DFT results

compound, symmetry, case, method, result
K₃Co₂Cl₈, P1̄, -, r²SCAN+U+rVV10, volume 27.4 Å³/atom
BaPbWO₆, P312, -, hybrid DFT (HSE06), calculated band gap 2.64 eV
3R β-CuSCN, R3m, N interstitial, hybrid DFT (HSE06), transition level above valence band (-1/-2) 1.80 eV; transition level below conduction band (-1/-2) 1.62 eV
NaPb₂LaSe₄, Imma, -, DFT (r2SCAN), bulk modulus 43 GPa
Ag₂ZnSnSeTe₃, Cm, -, DFT (r2SCAN), formation energy -0.29 eV/atom
BaLaMnS₄, Cmcm, -, hybrid DFT (HSE06), calculated gap of one spin 2.03 eV
YRu₄Sb₁₂, Im3̄, -, DFT (r2SCAN), "electrons per atom (filled shells, Y 4d) 1.9; band centre from the Fermi level (filled shells, Y 4d) -2.54 eV; electrons per atom (filled shells, Ru 4d) 7.6; band centre from the Fermi level (filled shells, Ru 4d) -1.89 eV; electrons per atom (filled shells, Sb 5s) 1.6; band centre from the Fermi level (filled shells, Sb 5s) -9.05 eV"
KHSe, P2₁/m, -, DFT (PBEsol), static dielectric constant 6.4